DFT results

We ran r2SCAN meta-GGA on a Cu16GaAl15Se16S16(100) slab (space group C2, No. 5) (remark: perhaps lowered by a distortion) and found that its surface formation energy is 1.0 J m-2.

We ran r2SCAN meta-GGA on a Si3As2H6(111) slab (space group I-43m, No. 217) and found that its surface formation energy is 0.0 J m-2.

When a LiGeN(11-20) slab (space group R3m, No. 160) is calculated with r2SCAN+rVV10, the surface formation energy is 0.9 J m-2.

We ran r2SCAN meta-GGA on the (101) surface of CsScHf7O16 (space group P1) and found that its surface formation energy is 1.0 J m-2.

We ran r2SCAN+rVV10 on a GaAl3As4(11-20) slab (space group P6_3mc, No. 186) and found that its surface formation energy is 0.9 J m-2.

When a Ti5In2Sb(100) slab (space group I4/mmm, No. 139) (10.4 Å thick film) is calculated with r2SCAN+SOC (remark: doubtful: it includes the strain energy of another functional's geometry), the surface formation energy is 1.5 J m-2.

When a KCl2(001) slab (space group C2/m, No. 12) (8.8 Å thick film) is calculated with MACE-MPA-0 (machine-learned potential), the surface formation energy is 0.1 J m-2.

When the (10-12) surface of SnV2O6 (space group P-31m) (ending in O over half a plane of Sn and O) is calculated with r2SCAN meta-GGA, the surface formation energy is 0.8 J m-2.

When the (111) facet of kyawthuite (BiSbO4) (space group C2/c, No. 15) is calculated with r2SCAN meta-GGA, the surface formation energy is 0.9 J m-2.

When a Ca5Al2Bi6(120) slab (space group Pbam, No. 55) is calculated with r2SCAN+rVV10, the surface formation energy is 0.5 J m-2.

We ran HSE06 hybrid DFT on the (10-10) surface of Sr2MgS3 (space group P-3m1) (14.0 Å film) and found that its surface formation energy is 0.9 J m-2.

When a PbSe3(10-2) slab (space group P2_1/m, No. 11) is calculated with r2SCAN+rVV10, the surface formation energy is 0.3 J m-2.

When a Mg2Ga(10-10) slab (space group R32, No. 155) (7.7 Å thick film) is calculated with MACE-MPA-0 (machine-learned potential), the surface formation energy is 0.6 J m-2.

When a Zn4SeS3(331) slab (space group P-43m, No. 215) is calculated with r2SCAN meta-GGA, the surface formation energy is 0.7 J m-2.

We ran r2SCAN meta-GGA on a Hf2Ni2Sn(100) slab (space group P4_2/mnm, No. 136) (10.5 Å thick film) and found that its surface formation energy is 2.1 J m-2.